{"formula": "CoGeS", "sg": "P21/c", "case": "positive charge carriers (holes)", "xc": "HSE06+SOC", "Seebeck coefficient at 300 K (doping 1e+18 per cm³) [μV/K]": 485, "Seebeck coefficient at 300 K (doping 1e+19 per cm³) [μV/K]": 295, "Seebeck coefficient at 300 K (doping 1e+20 per cm³) [μV/K]": 136, "Seebeck coefficient at 300 K (doping 1e+21 per cm³) [μV/K]": 51}
{"formula": "LiH2PO4", "sg": "Pna21", "case": "holes", "xc": "HSE06+SOC", "Seebeck coefficient at 300 K (doping 1e+18 per cm³) [μV/K]": 774, "Seebeck coefficient at 300 K (doping 1e+19 per cm³) [μV/K]": 575, "Seebeck coefficient at 300 K (doping 1e+20 per cm³) [μV/K]": 377, "Seebeck coefficient at 300 K (doping 1e+21 per cm³) [μV/K]": 180}
{"formula": "MgSn(BO3)2", "sg": "R-3", "case": "electrons", "xc": "r2SCAN+SOC", "Seebeck coefficient at 300 K (doping 1e+18 per cm³) [μV/K]": -456, "Seebeck coefficient at 300 K (doping 1e+19 per cm³) [μV/K]": -262, "Seebeck coefficient at 300 K (doping 1e+20 per cm³) [μV/K]": -99, "Seebeck coefficient at 300 K (doping 1e+21 per cm³) [μV/K]": -29}
{"formula": "BaHf(PO4)2", "sg": "P-3m1", "case": "holes", "xc": "HSE06+SOC", "remark": "The holes are so heavy that they may hop rather than move in bands, which the calculation assumes", "Seebeck coefficient at 300 K (doping 1e+18 per cm³) [μV/K]": 805, "Seebeck coefficient at 300 K (doping 1e+19 per cm³) [μV/K]": 606, "Seebeck coefficient at 300 K (doping 1e+20 per cm³) [μV/K]": 408, "Seebeck coefficient at 300 K (doping 1e+21 per cm³) [μV/K]": 211}
{"formula": "Ca2Bi2O2S3", "sg": "C2/m", "case": "negative charge carriers (e⁻)", "xc": "HSE06+SOC", "Seebeck coefficient at 300 K (doping 1e+18 per cm³) [μV/K]": -613, "Seebeck coefficient at 300 K (doping 1e+19 per cm³) [μV/K]": -415, "Seebeck coefficient at 300 K (doping 1e+20 per cm³) [μV/K]": -218, "Seebeck coefficient at 300 K (doping 1e+21 per cm³) [μV/K]": -37}
{"formula": "RbBrF6", "sg": "R-3m", "case": "negative charge carriers (e⁻)", "xc": "HSE06+SOC", "remark": "The electrons are so heavy that they may hop rather than move in bands, which the calculation assumes", "Seebeck coefficient at 300 K (doping 1e+18 per cm³) [μV/K]": -773, "Seebeck coefficient at 300 K (doping 1e+19 per cm³) [μV/K]": -575, "Seebeck coefficient at 300 K (doping 1e+20 per cm³) [μV/K]": -376, "Seebeck coefficient at 300 K (doping 1e+21 per cm³) [μV/K]": -179}
{"formula": "KBrF4", "sg": "I4/mcm", "case": "positive charge carriers (holes)", "xc": "r2SCAN+SOC", "remark": "The holes are so heavy that they may hop rather than move in bands, which the calculation assumes", "Seebeck coefficient at 300 K (doping 1e+18 per cm³) [μV/K]": 850, "Seebeck coefficient at 300 K (doping 1e+19 per cm³) [μV/K]": 651, "Seebeck coefficient at 300 K (doping 1e+20 per cm³) [μV/K]": 452, "Seebeck coefficient at 300 K (doping 1e+21 per cm³) [μV/K]": 250}
{"formula": "Ba2HfSnO6", "sg": "Fm-3m", "case": "holes", "xc": "HSE06+SOC", "Seebeck coefficient at 300 K (doping 1e+18 per cm³) [μV/K]": 735, "Seebeck coefficient at 300 K (doping 1e+19 per cm³) [μV/K]": 537, "Seebeck coefficient at 300 K (doping 1e+20 per cm³) [μV/K]": 341, "Seebeck coefficient at 300 K (doping 1e+21 per cm³) [μV/K]": 154}
{"formula": "AgAsS2", "sg": "R-3", "case": "holes", "xc": "HSE06+SOC", "Seebeck coefficient at 300 K (doping 1e+18 per cm³) [μV/K]": 715, "Seebeck coefficient at 300 K (doping 1e+19 per cm³) [μV/K]": 516, "Seebeck coefficient at 300 K (doping 1e+20 per cm³) [μV/K]": 320, "Seebeck coefficient at 300 K (doping 1e+21 per cm³) [μV/K]": 127}
{"formula": "Ba3AsN", "sg": "P63/mmc", "case": "positive charge carriers (holes)", "xc": "HSE06+SOC", "Seebeck coefficient at 300 K (doping 1e+18 per cm³) [μV/K]": 349, "Seebeck coefficient at 300 K (doping 1e+19 per cm³) [μV/K]": 170, "Seebeck coefficient at 300 K (doping 1e+20 per cm³) [μV/K]": 71, "Seebeck coefficient at 300 K (doping 1e+21 per cm³) [μV/K]": 46}
{"formula": "KAg2SbS4", "sg": "I-42m", "case": "holes", "xc": "r2SCAN+SOC", "remark": "The undoped crystal's own electrons and holes change the coefficient by 10 μV/K or more up to 10¹⁹ per cm³ at 900 K, and the second set's often at heavier doping and lower temperature too. Those values hang on the gap, and on giving electrons and holes the same relaxation time. r2SCAN usually makes a gap too narrow. HSE06 gives these bands a gap of 1.28 eV", "Seebeck coefficient at 300 K (doping 1e+18 per cm³) [μV/K]": 426, "Seebeck coefficient at 300 K (doping 1e+19 per cm³) [μV/K]": 234, "Seebeck coefficient at 300 K (doping 1e+20 per cm³) [μV/K]": 82, "Seebeck coefficient at 300 K (doping 1e+21 per cm³) [μV/K]": 52}
{"formula": "TlVO2(SO4)·3H2O", "sg": "P21", "case": "positive charge carriers (holes)", "xc": "r2SCAN+SOC", "remark": "The holes are so heavy that they may hop rather than move in bands, which the calculation assumes", "Seebeck coefficient at 300 K (doping 1e+18 per cm³) [μV/K]": 750, "Seebeck coefficient at 300 K (doping 1e+19 per cm³) [μV/K]": 552, "Seebeck coefficient at 300 K (doping 1e+20 per cm³) [μV/K]": 354, "Seebeck coefficient at 300 K (doping 1e+21 per cm³) [μV/K]": 159}